Cs<sub>4</sub>PrAc<sub>3</sub>S<sub>8</sub> (R-3m) | r2SCAN+rVV10 | conventional cell volume (hexagonal axes) 1623 Å³ | number of formula units Z 3
Li4VO4F (I-4) | r²SCAN | unit cell volume (Z = 2) 207.8 Å³
WGeSi (C2/m) | PBEsol | unit cell volume (Z = 8) 340.1 Å³
half-Heusler TiNiSi | PET-OMat-S (machine-learned potential) | volume of the conventional unit cell 173.4 Å³ | number of formula units Z 4
Pu4SO3F4 (I-42m) | PBEsol | unit cell volume (24 atoms) 376.7 Å³
copper monoxide (P4<sub>2</sub>/mmc) | SevenNet-0 (machine-learned potential) | unit cell volume (Z = 2) 44.43 Å³ | volume per atom 11.11 Å³
ZrIrPtIn (I-4m2) | r²SCAN | unit-cell volume 138.7 Å³ | number of atoms in the cell 8
BaSr<sub>4</sub>Ca<sub>4</sub> (I4/mmm) | HSE12s | conventional cell volume 945.3 Å³ | number of formula units Z 2
potassium lithium tungstate (I-4) | HSE06 | unit-cell volume 249.5 Å³ | number of formula units Z 2 | volume per atom 17.82 Å³
Cu<sub>3</sub>HfTa<sub>3</sub>O<sub>11</sub> (R-3c) | r2SCAN+U | volume of the unit cell (hexagonal axes) 1284 Å³ | number of atoms in the cell 108
HgGe<sub>2</sub>S<sub>2</sub> (R-3m) | r2SCAN+rVV10 | cell volume (hexagonal axes, 15 atoms) 347.6 Å³
Zn<sub>4</sub>Se<sub>3</sub>Te (Pmm2) | Stillinger-Weber (force field) | cell volume 194.2 Å³ | number of formula units Z 1
3R-silver nickel oxide | r²SCAN | unit cell volume (hexagonal axes, Z = 3) 135.7 Å³
FeCo2Ir2ZnGa2 (P-4m2) | r²SCAN | unit-cell volume (8 atoms) 102.4 Å³
AuBi<sub>4</sub> (Ccce) | r²SCAN | unit-cell volume 602.9 Å³ | number of formula units Z 4 | volume per atom 30.14 Å³
Nb<sub>3</sub>Co<sub>2</sub>Ni<sub>2</sub>Si<sub>5</sub> (Pmm2) | PBE | cell volume V (Z = 1) 177.0 Å³
B2 NiHf (Pm-3m) | PBEsol | volume of the unit cell 31.07 Å³ | number of atoms in the cell 2
ZrRhPd (Cmmm) | r²SCAN | conventional cell volume (Z = 4) 195.8 Å³ | volume per atom 16.32 Å³
Cd4SSe2Te (R3m) | PBEsol | unit cell volume (hexagonal axes) 690.1 Å³ | number of formula units Z 3 | volume per atom 28.75 Å³
SrPdSi (P2<sub>1</sub>3) | r²SCAN | unit cell volume 278.0 Å³ | number of atoms in the cell 12
Al2O3 (P63/mmc) | HSE06 | volume of the conventional unit cell 89.96 Å³ | number of formula units Z 2
Zr4PdHg (P4/mmm) | r2SCAN+SOC | unit cell volume 126.9 Å³ | number of formula units Z 1 | volume per atom 21.16 Å³
Ti2Nb2MoNi (P4mm) | r2SCAN+rVV10 | unit cell volume 94.13 Å³ | number of atoms in the cell 6 | volume per atom 15.69 Å³
InGeI<sub>3</sub> (Cmcm) | r²SCAN | cell volume (20 atoms) 737.5 Å³